Simulation summary

- TlCoNpS3 (space group Cmcm): DFT (r2SCAN) mean Bader basin volume V_Bader of Tl 30.1 Å³, mean Bader basin volume V_Bader of Co 13.0 Å³, mean Bader basin volume V_Bader of Np 19.0 Å³, mean Bader basin volume V_Bader of S 27.3 Å³
- Ga2TeSe2 (space group I41md): DD-RSH-CAM with spin-orbit coupling calculated DD-RSH-CAM direct–fundamental gap difference Eg,dir − Eg 0.11 eV
- UPd5Al2 (space group I4/mmm): DFT (PBEsol) electrical resistivity at 300 K 20 μΩ·cm
- BaGeO3 (space group P-62m): DFT (r2SCAN) CBM effective mass 0.43 m_e
- NbNi2Zn (space group P4/mmm): DFT (r2SCAN) elastic shear modulus 74.1 GPa, Young's modulus E 196 GPa, Poisson coefficient 0.32, theoretical density 8.94 g/cm^3, incompressibility K 187 GPa, universal elastic anisotropy (AU) 1.1
- Ba4Ti3O10(010) slab (space group Fmm2), BaO termination above TiO2, from the bulk band edges: DFT (r2SCAN) surface ionization energy 3.3 eV
- enargite Cu3AsS4, vacant As site (Va_As): r2SCAN with HSE06 band edges (remark: further charges may be stable) (+1/-1) thermodynamic transition level above the valence band edge 0.80 eV, (+1/-1) thermodynamic transition level below the conduction band edge 0.14 eV
- YSc2Mg5 (space group I4/mmm): DFT (r2SCAN) electron occupation of the 4d subshell per yttrium atom 3.0, Y 4d-band center vs. EF (occupied states) -1.17 eV, electron occupation of the 3d subshell per scandium atom 2.1, Sc 3d-band center vs. EF (occupied states) -0.95 eV
- PtCu2Al (space group I-4m2): AM05 volume per atom 13 A^3/atom
- CaPtN (space group P42/mmc): optB88-vdW volume per atom 17 A^3/atom
- Sn2PtSe6 (space group P-31m), 2D slab, 4 layers: optB88-vdW cleavage energy 0.4 J m⁻²
- WO(P2O7) (space group C2/m), Ta substituting for W (Ta_W): r2SCAN+rVV10 with HSE06 band edges N_unpaired (q = +1) 0.00, N_unpaired (q = 0) 1, N_unpaired (q = -1) 0.00